DFT results

We ran Meep, on r2SCAN with the gap of HSE06 on Ca5 F22 Zr3 [P21212] and found that its metalens zone efficiency at 365 nm is 19.4 %. When Cs3CoCl7 [P21/c] is calculated with r2SCAN+U+rVV10 shifted to the HSE06 gap, the n(589 nm) nearly ⊥ bc is 1.94, the n at 589 nm along the indicatrix axis 5° from the crystallographic c axis is 2.48 and the refractive index along the b axis at 589 nm is 3.37. We ran r²SCAN on Cd1 Cu2 Ge1 S3 Se1 [Cm] and found that its vibrational Helmholtz free energy at 50 K is 34 meV atom⁻¹, its vibrational Helmholtz free energy at 100 K is 29 meV atom⁻¹, its vibrational Helmholtz free energy at 200 K is 9 meV atom⁻¹, its vibrational Helmholtz free energy at 298 K is -21 meV atom⁻¹, its vibrational Helmholtz free energy at 600 K is -155 meV atom⁻¹ and its vibrational Helmholtz free energy at 1000 K is -392 meV atom⁻¹. When Ag7 F12 Mg1 [R-3] is calculated with r²SCAN, the elastic constant C15 is -2.7 GPa. When Ge2As2Te5(0001) deposited on CsICl2(11-20) is calculated with r2SCAN+rVV10, the work of separation (WoS) is 0.24 J/m², the shortest nearest-neighbor distance across the interface is 3.88 Å and the interface dipole barrier is 0.03 eV. When As1 Hg1 La1 O1 [P4/nmm] is calculated with DD-RSH-CAM, the calculated energy band gap is 1.00 eV. When Cs2 O14 Te2 U3 [P-1] is calculated with r²SCAN, the energy above the convex hull is 0.0 meV atom⁻¹, the cohesion energy is 5.52 eV per atom, the D_calc is 5.84 g cm⁻³ and the formation energy per atom including spin-orbit coupling is -2.579 eV per atom. When Br8 Cu1 K1 Mn2 [P-3] is calculated with r2SCAN+U+rVV10, the ρλ figure of merit along the worst transport axis is 470 ×10⁻¹⁶ Ω m² and the spin polarization P of the electric current is 100 %. When Co1 Cu1 O8 P2 [P21/m] is calculated with r2SCAN+U, the elastic constant C44 is 42.4 GPa, the elastic constant C55 is 33.8 GPa, the elastic constant C66 is 14.4 GPa, the elastic constant C15 is 6.1 GPa, the elastic constant C25 is -0.2 GPa and the elastic constant C35 is 24.4 GPa. We ran MACE-MPA-0 (machine-learned potential) on Ge1 Hf1 O8 Zr2 [Cmmm] and found that its cell volume per atom is 12.3 Å^3/atom. We ran r2SCAN+U+rVV10 on Br3 Rb1 V1 [P-3c1] and found that its average Bader volume of Rb is 29.2 Å^3, its average Bader volume of V is 11.8 Å^3 and its average Bader volume of Br is 35.7 Å^3. We ran r²SCAN on Fe5 Mn1 V6 [Immm] and found that its average V Bader charge is 0.76 e, its average Mn Bader charge is -0.59 e and its average Fe Bader charge is -0.79 e. When I6 Pd1 Se2 [P-1] is calculated with DD-r2SCANH with spin-orbit coupling, the DD-r²SCANH E_g(min. direct) − E_g(fundamental) is 0.03 eV. We ran r²SCAN on Sr4 Zn3 [R-3m] and found that its reflectance at a wavelength of 450 nm is 54 %, its reflectance at a wavelength of 550 nm is 55 %, its reflectance at a wavelength of 633 nm is 60 % and its reflectance at a wavelength of 650 nm is 61 %. We ran r2SCAN+rVV10 on a (1 1 1) slab of Cl6 Ge1 Rb2 [Fm-3m] and found that its surface ionization potential (IP) is 6.89 eV. When Bi1 S3 Sc1 [R3c] is calculated with r2SCAN shifted to the HSE06 gap, the refractive index in the long-wavelength limit is 2.96, the electronic contribution to the dielectric constant is 8.75, the refractive index at 589 nm is 3.34, the long-wavelength Δn is 0.103, the birefringence at 589 nm is 0.164 and the direct-transition absorption onset at α = 1 × 10⁴ cm⁻¹ is 2.47 eV. We ran r2SCAN + spin-orbit coupling on H9 Re1 Sr1 [P63/mmc] and found that its spin splitting ΔE_VB is 0.00 meV, its valence-band spin-splitting strength α_v is 0.00 eV Å, its conduction-band spin splitting is 0.00 meV and its CB spin-splitting coefficient α is 0.00 eV Å. We ran PBEsol + spin-orbit coupling on Rh1 Sn1 Y1 [P-62m] and found that its Eliashberg coupling constant λ is 0.56, its partial λ of the lowest three phonon branches relative to λ_tot is 45 %, its superconducting critical temperature T_c is 0.98 K, its anisotropic superconducting transition temperature is 2.3 K, its Tc (McMillan) is 1.2 K and its T_c^AD is 1.3 K. When MgCo2F6 [R3] is calculated with r2SCAN+U, the elastic constant C15 is 2.5 GPa. When Ca1 F2 [P42/mnm] is calculated with HSE, the calculated energy band gap is 9.03 eV. Measurements on Ca1 F2 (Fm-3m) find a band gap of 12.1 eV (bulk). When Mn2 O4 Tl1 [C2/c] is calculated with r2SCAN+U, the average Bader volume of Tl is 19.5 Å^3, the average Bader volume of Mn is 8.8 Å^3 and the average Bader volume of O is 13.0 Å^3. When I5 In2 K3 [C2/m] is calculated with r2SCAN + spin-orbit coupling, the spin splitting ΔE_VB is 0.00 meV, the valence-band spin-splitting strength α_v is 0.00 eV Å, the conduction-band spin splitting is 0.00 meV and the CB spin-splitting coefficient α is 0.00 eV Å. We ran r²SCAN on Mn1 N4 Re1 Sr2 [Pmmn] and found that its DOS at E_F with SOC is 0.23 per eV per atom. When Ba1 F6 Zn2 [P-31m] is calculated with r²SCAN, the cell volume per atom is 15.4 Å^3/atom.